## Ti6Sn2O [P-3m1]
r²SCAN results
energy given off on taking up solid Al: 0.63 eV per Al atom
mass that the first step takes up as Al: 11.6 %